crystal & space group & theory & result \\
\hline
AlGa2N3 & I-4m2 & CHGNet 0.3.0 (machine-learned potential) & unit cell volume (Z = 2) 136.1 Å³; volume per atom 11.34 Å³ \\
Cu₂NiW & P4mm & hybrid DFT (HSE06) & unit cell volume 49.99 Å³; number of formula units Z 1 \\
RbZnAlP2 & P63mc & DFT (r2SCAN) & unit cell volume (Z = 2) 228.9 Å³ \\
PtCo₂TiH & P4/mmm & DFT (r2SCAN) & unit cell volume (Z = 1) 52.90 Å³ \\
ZnBeO₂ & Pmn2₁ & MACE-MPA-0 (machine-learned potential) & unit cell volume (8 atoms) 75.15 Å³ \\
HgBaO₂ & R3̄m & MACE-MPA-0 (machine-learned potential) & unit cell volume (hexagonal axes, Z = 3) 297.8 Å³ \\
MgRbCl₃ & P6₃/mmc & r2SCAN+rVV10 & unit cell volume 504.8 Å³; number of formula units Z 4 \\
Mn₂Li₂OS₂ & I4/mmm & DFT (r2SCAN) & unit cell volume 211.5 Å³; number of formula units Z 2 \\
ZnPd₃Ba₂Sb₄ & P4̄m2 & r2SCAN+rVV10 & unit cell volume (10 atoms) 243.9 Å³ \\
Al₂InP₂Sb & Imm2 & PET-MAD-S 1.6 (machine-learned potential) & unit cell volume 297.8 Å³; number of formula units Z 2 \\
C₂Si & P3m1 & non-SCC DFTB (tight binding) & unit cell volume 54.92 Å³; number of formula units Z 2 \\
CuAgSb₂ & P3̄m1 & PET-OMat-S (machine-learned potential) & unit cell volume (4 atoms) 88.65 Å³ \\
Al₆TeO₁₂ & P1̄ & hybrid DFT (HSE06) & unit cell volume (Z = 2) 350.4 Å³ \\
AuAgBr5 & C2/m & r2SCAN+D3(BJ) & unit cell volume 445.3 Å³; number of formula units Z 2 \\
PtCaBa & P4/nmm & DFT (r2SCAN) & unit cell volume (Z = 2) 188.0 Å³ \\
ScHfFeGe2 & C2/m & GAM & unit cell volume 329.1 Å³; number of atoms in the cell 20 \\